Cu(100) (Fm-3m)/CaMgC2O6(10-14) (R-3) stack
functional: r2SCAN+rVV10
shortest interatomic distance across the interface: 2.18 Å
interface dipole barrier: 0.98 eV

Ag2BeGeO4 (I-4)
functional: r2SCAN
effective mass of electrons in the (001) plane: 0.33 m0
effective mass of electrons along the crystallographic c axis: 0.36 m0

KBaPaO4 (I4mm)
functional: r2SCAN shifted to the HSE06 gap
direct optical absorption onset E_onset at 1 μm⁻¹: 5.83 eV
calculated E_onset − Eg: 0.64 eV
direct optical absorption onset E_onset at 10 μm⁻¹: 6.22 eV
direct absorption coefficient at 589 nm: 0.00 per μm
limiting efficiency of a 0.5-micrometre-thick solar cell based on the direct absorption spectrum: 0.0 %

CaPAsO6 (P312), on the lattice of CaSbAsO6
functional: HSE06
calculated band gap: 4.00 eV

LaPd6In (P4/mmm)
functional: r2SCAN
first-neighbor distance r(Pd–In): 2.80 Å
distance between nearest palladium atoms: 2.80 Å
first-neighbor distance r(La–Pd): 2.93 Å

CuNb2O6 (P21/c)
functional: r2SCAN+U
K0: 162 GPa

a-Al0.78Si0.22O1.424N0.124
functional: r2SCAN with HSE06's shift
remark: a learned potential made the glass
calculated optical band gap Eg from the Tauc plot: 5.532 eV
n at 633 nm: 1.679

Ni7GaAs2Te2 (I4/mmm)
functional: r2SCAN
small-sphere absorption in water over the 400–700 nm range: 20 μm²/μm³
small-sphere absorption in water over the 700–1350 nm range: 3.1 μm²/μm³

KSnAs(10-10) (P63mc) with a TeO3(11-20) (R-3c) overlayer
functional: r2SCAN+rVV10 with HSE06 band edges
barrier height for holes going from the film to the substrate: -3.68 eV
barrier height for electrons going from the substrate to the film: -1.40 eV

3R-NbS2, +1.5% shear strain between [11-20] and [1-100]
functional: HSE06+D3(BJ)
electronic DOS in a window of about ±0.2 eV centered on the Fermi energy: 0.698 states/eV per atom
average Fermi velocity: 3.000 10⁵ m/s
energy relative to the unstrained structure: 0.855 meV/atom
σ_shear: 1.038 GPa

Mg7Rh2Sn2 (Immm)
functional: r2SCAN
DOS(EF): 0.32 per eV per atom

Al5N2P2As (R3m)
functional: r2SCAN
lowest zone-centre optic mode frequency (negative when imaginary): 61.70 cm⁻¹

CaAu10Ga2 (Fmmm)
functional: r2SCAN
first-neighbor distance r(Au–Ga): 2.68 Å
distance between nearest gold atoms: 2.79 Å
first-neighbor distance r(Ca–Au): 3.04 Å

Ga(NO2)(NO3)4 (C2)
functional: HSE06
calculated band gap: 3.72 eV

Cs4SCl2 (I41/amd)
functional: DD-r2SCANH with spin-orbit coupling
smallest vertical gap relative to the band gap Eg, both from DD-r2SCANH: 0.00 eV

Ag2TiO3 (C2/c)
functional: r2SCAN shifted to the HSE06 gap
n(589 nm) for E ⊥ bc: 2.47
refractive index for 589 nm light polarised parallel to the c-axis: 2.48
n (E ∥ b, λ = 589 nm): 2.57